* CsYGeBr6 in P312: r2SCAN+rVV10 valence-band separation Ev1 − Ev2 0.92 eV
* Ba3P2O2S6 in P-3m1: r2SCAN+rVV10 valence-band separation Ev1 − Ev2 0.28 eV